First-principles data

With linear response in LDA, we obtain for Y2Sc3Rh2 [C2/m] a maximum Stoner product Iχ_0 of 0.70.